Formula; Space group; Functional; Result
rhombohedral silver aluminium diselenide; R3m; vdW-DF-cx; volume of the conventional unit cell (hexagonal axes, Z = 3) 306.4 Å³
hexagonal close-packed yttrium; -; PBEsol; "volume of the conventional unit cell 62.73 Å³; number of atoms in the cell 2"
trigonal Pt4Ag3Au5; P-3m1; r2SCAN; volume of the conventional unit cell (12 atoms) 199.0 Å³
rhombohedral calcium hafnium oxide; R-3; LDA; volume of the conventional unit cell (hexagonal axes, Z = 6) 386.8 Å³